First-principles data

- monoclinic In4N3As (space group Cm): PBEsol cell volume (Z = 2) 291.1 Å³